DFT results

formula, space group, functional, imaginary part of the interband dielectric function at 3 eV, imaginary part of the interband dielectric function at 5 eV
Zr3Cu2Zn, P4/mmm, r2SCAN meta-GGA, 12, 9.3